Calculated properties

Q: What does r²SCAN give for Fe2GeP (P21/c)?
A: The energy above hull (E<sub>hull</sub>) is 83 meV atom⁻¹, the cohesive energy of the solid is 4.32 eV per atom, the Fermi-level density of states is 0.51 per eV per atom, the γ<sub>band</sub> is 4.80 mJ/(mol K²) and the theoretical density is 7.17 g cm⁻³.

Q: What does r²SCAN give for Co<sub>2</sub>FeGd<sub>2</sub> (Immm)?
A: The energy above hull (E<sub>hull</sub>) is 63 meV atom⁻¹, the cohesive energy of the solid is 4.49 eV per atom, the Fermi-level density of states is 0.71 per eV per atom, the γ<sub>band</sub> is 8.35 mJ/(mol K²) and the theoretical density is 8.80 g cm⁻³.

Q: What does r²SCAN give for LaPd<sub>7</sub>Zn<sub>5</sub> (Imm2)?
A: The energy above hull (E<sub>hull</sub>) is 80 meV atom⁻¹, the cohesive energy of the solid is 3.66 eV per atom, the Fermi-level density of states is 0.31 per eV per atom, the γ<sub>band</sub> is 9.5 mJ/(mol K²) and the theoretical density is 9.84 g cm⁻³.

Q: What does r²SCAN give for La<sub>3</sub>Pt<sub>7</sub>Rh<sub>2</sub> (R-3m)?
A: The energy above hull (E<sub>hull</sub>) is 15 meV atom⁻¹, the cohesive energy of the solid is 6.14 eV per atom, the Fermi-level density of states is 0.66 per eV per atom, the γ<sub>band</sub> is 18.6 mJ/(mol K²), the theoretical density is 14.45 g cm⁻³ and the formation energy with SOC is -0.917 eV per atom.

Q: What does r²SCAN give for AsB<sub>2</sub>Fe<sub>5</sub> (I4/mcm)?
A: The energy above hull (E<sub>hull</sub>) is 52 meV atom⁻¹, the cohesive energy of the solid is 4.98 eV per atom, the Fermi-level density of states is 0.43 per eV per atom, the γ<sub>band</sub> is 8.00 mJ/(mol K²) and the theoretical density is 7.55 g cm⁻³.

Q: What does r²SCAN give for CuPd<sub>2</sub>Sn (Pmma)?
A: The energy above hull (E<sub>hull</sub>) is 73 meV atom⁻¹, the cohesive energy of the solid is 4.16 eV per atom, the Fermi-level density of states is 0.56 per eV per atom, the γ<sub>band</sub> is 5.28 mJ/(mol K²), the theoretical density is 10.66 g cm⁻³ and the formation energy with SOC is -0.319 eV per atom.
As measured, CuPd2Sn (cabriite, Pmmm) has a density of 11.1 g/cm³ (directly measured, natural mineral).

Task: estimate the r²SCAN result for CuS<sub>4</sub>TaV (Imma).
Answer: energy above hull (E<sub>hull</sub>) 24 meV atom⁻¹, cohesive energy of the solid 5.10 eV per atom, Fermi-level density of states 0.33 per eV per atom, γ<sub>band</sub> 5.46 mJ/(mol K²), theoretical density 5.62 g cm⁻³ and formation energy with SOC -1.051 eV per atom

Task: estimate the r2SCAN+rVV10 result for AsLa<sub>4</sub>N<sub>2</sub>Sb<sub>2</sub> (C2/m).
Answer: energy above hull (E<sub>hull</sub>) 60 meV atom⁻¹, cohesive energy of the solid 5.33 eV per atom, Fermi-level density of states 0.34 per eV per atom, γ<sub>band</sub> 7.20 mJ/(mol K²), theoretical density 5.53 g cm⁻³ and formation energy with SOC -1.430 eV per atom

Task: estimate the r²SCAN result for Hf2PdPt (Pmn21).
Answer: energy above hull (E<sub>hull</sub>) 7 meV atom⁻¹, cohesive energy of the solid 6.58 eV per atom, Fermi-level density of states 0.60 per eV per atom, γ<sub>band</sub> 5.64 mJ/(mol K²), theoretical density 14.74 g cm⁻³ and formation energy with SOC -0.955 eV per atom

Q: What does r²SCAN give for Ca2AgGe (P4/mmm)?
A: The energy above hull (E<sub>hull</sub>) is 107 meV atom⁻¹, the cohesive energy of the solid is 3.19 eV per atom, the Fermi-level density of states is 0.35 per eV per atom, the γ<sub>band</sub> is 3.28 mJ/(mol K²) and the theoretical density is 4.47 g cm⁻³.

Q: What does r²SCAN give for Au<sub>2</sub>Mn<sub>2</sub>Pd<sub>2</sub>Pt (C2/m)?
A: The energy above hull (E<sub>hull</sub>) is 55 meV atom⁻¹, the cohesive energy of the solid is 4.29 eV per atom, the Fermi-level density of states is 0.35 per eV per atom, the γ<sub>band</sub> is 5.81 mJ/(mol K²), the theoretical density is 13.81 g cm⁻³ and the formation energy with SOC is -0.404 eV per atom.

Q: What does r²SCAN give for Ce3NiSi3 (Imm2)?
A: The energy above hull (E<sub>hull</sub>) is 19 meV atom⁻¹, the cohesive energy of the solid is 5.12 eV per atom, the Fermi-level density of states is 1.09 per eV per atom, the γ<sub>band</sub> is 17.99 mJ/(mol K²) and the theoretical density is 6.06 g cm⁻³.

Q: What does r²SCAN give for Al<sub>8</sub>Co<sub>2</sub>Sm (Pbam)?
A: The energy above hull (E<sub>hull</sub>) is 0.0 meV atom⁻¹, the Fermi-level density of states is 0.36 per eV per atom, the γ<sub>band</sub> is 9.3 mJ/(mol K²) and the theoretical density is 4.60 g cm⁻³.

Q: What does r²SCAN give for ordered SrGa<sub>1.5</sub>Al<sub>0.5</sub> (P-6m2)?
A: The energy above hull (E<sub>hull</sub>) is 3 meV atom⁻¹, the cohesive energy of the solid is 3.14 eV per atom, the Fermi-level density of states is 0.41 per eV per atom, the γ<sub>band</sub> is 2.94 mJ/(mol K²) and the theoretical density is 4.34 g cm⁻³.

Q: What does r²SCAN give for Sn<sub>2</sub>TaTi<sub>3</sub> (Cmmm)?
A: The energy above hull (E<sub>hull</sub>) is 22 meV atom⁻¹, the cohesive energy of the solid is 5.07 eV per atom, the Fermi-level density of states is 0.60 per eV per atom, the γ<sub>band</sub> is 8.46 mJ/(mol K²), the theoretical density is 8.50 g cm⁻³ and the formation energy with SOC is -0.310 eV per atom.

Task: estimate the r²SCAN result for NiSc<sub>3</sub>Te<sub>2</sub>Zr<sub>3</sub> (P-62m).
Answer: energy above hull (E<sub>hull</sub>) 52 meV atom⁻¹, cohesive energy of the solid 4.93 eV per atom, Fermi-level density of states 0.71 per eV per atom, γ<sub>band</sub> 15.12 mJ/(mol K²), theoretical density 6.32 g cm⁻³ and formation energy with SOC -0.660 eV per atom

Task: estimate the r²SCAN result for CuGe<sub>2</sub>Sr<sub>3</sub> (Pnma).
Answer: energy above hull (E<sub>hull</sub>) 46 meV atom⁻¹, cohesive energy of the solid 3.36 eV per atom, Fermi-level density of states 0.59 per eV per atom, γ<sub>band</sub> 8.34 mJ/(mol K²) and theoretical density 4.50 g cm⁻³

Task: estimate the r²SCAN result for Ti3Fe2Cu (P4/mmm).
Answer: energy above hull (E<sub>hull</sub>) 27 meV atom⁻¹, cohesive energy of the solid 4.72 eV per atom, Fermi-level density of states 0.77 per eV per atom, γ<sub>band</sub> 10.86 mJ/(mol K²) and theoretical density 6.45 g cm⁻³

Q: What does r²SCAN give for Ni<sub>9</sub>Sc<sub>2</sub>V (P4/mmm)?
A: The energy above hull (E<sub>hull</sub>) is 11 meV atom⁻¹, the cohesive energy of the solid is 4.88 eV per atom, the Fermi-level density of states is 0.39 per eV per atom, the γ<sub>band</sub> is 11.0 mJ/(mol K²) and the theoretical density is 7.83 g cm⁻³.

Q: What does r²SCAN give for AuCa<sub>2</sub>Ga (Amm2)?
A: The energy above hull (E<sub>hull</sub>) is 46 meV atom⁻¹, the cohesive energy of the solid is 3.26 eV per atom, the Fermi-level density of states is 0.84 per eV per atom, the γ<sub>band</sub> is 7.88 mJ/(mol K²), the theoretical density is 5.59 g cm⁻³ and the formation energy with SOC is -0.663 eV per atom.

Task: estimate the r²SCAN result for BNbV (I4/mmm).
Answer: energy above hull (E<sub>hull</sub>) 36 meV atom⁻¹, cohesive energy of the solid 6.39 eV per atom, Fermi-level density of states 0.44 per eV per atom, γ<sub>band</sub> 3.12 mJ/(mol K²) and theoretical density 7.11 g cm⁻³

Task: estimate the r²SCAN result for Pt<sub>4</sub>Si<sub>2</sub>Sr<sub>3</sub> (C2/m).
Answer: energy above hull (E<sub>hull</sub>) 47 meV atom⁻¹, cohesive energy of the solid 5.16 eV per atom, Fermi-level density of states 0.35 per eV per atom, γ<sub>band</sub> 7.47 mJ/(mol K²), theoretical density 8.96 g cm⁻³ and formation energy with SOC -0.970 eV per atom

Task: estimate the r²SCAN result for In<sub>16</sub>La<sub>4</sub>Ni<sub>3</sub> (P4/mmm).
Answer: energy above hull (E<sub>hull</sub>) 23 meV atom⁻¹, cohesive energy of the solid 3.43 eV per atom, Fermi-level density of states 0.42 per eV per atom, γ<sub>band</sub> 22.5 mJ/(mol K²) and theoretical density 7.73 g cm⁻³

Q: What does r²SCAN give for TiZn<sub>3</sub> (P6<sub>3</sub>/mmc)?
A: The energy above hull (E<sub>hull</sub>) is 5 meV atom⁻¹, the cohesive energy of the solid is 2.49 eV per atom, the Fermi-level density of states is 0.48 per eV per atom, the γ<sub>band</sub> is 4.48 mJ/(mol K²) and the theoretical density is 7.03 g cm⁻³.